1. AlNi3Pd2 in C2/m: PET-OMat-S (machine-learned potential) unit cell volume (12 atoms) 153.2 Å³
2. CoRuSi2V2 in Pmn2_1: PBE volume of the unit cell (Z = 2) 155.1 Å³
3. K6NiPtH2S4O12Cl4 in Cm: r²SCAN unit-cell volume (Z = 2) 1097 Å³, volume per atom 18.28 Å³
4. Al3GaIn2P6 in P31m: r²SCAN unit-cell volume 265.2 Å³, number of atoms in the cell 12, volume per atom 22.10 Å³